Crystal & Symmetry & experiment & Functional & Result \\
\hline
O-bridged Si dimer terminated by F (left) and H (right) & - & - & VASP (PBE, half hole) & ΔBE(O 1s) -0.94 eV; Si 2p CLS (left atom) 1.91 eV \\
CaSnS2 & P21/c & - & r²SCAN+rVV10 & mass per unit volume 3.84 g cm⁻³; energy above the lowest-energy combination of other phases 61 meV per atom; cohesion energy 4.40 eV/atom \\
ZnHfF6 & R-3 & - & HSE06, on the structure from r²SCAN, of the electrons alone, at long wavelengths & n_HSE06 1.454; Δn (HSE06) 0.008 \\
A15 Mo3Al & Pm-3n & density 8.2 g/cm³ & PBE & mass per unit volume 8.54 g cm⁻³; energy above the lowest-energy combination of other phases -122 meV per atom; cohesion energy 5.83 eV/atom; Fermi-level density of states 0.46 per eV per atom \\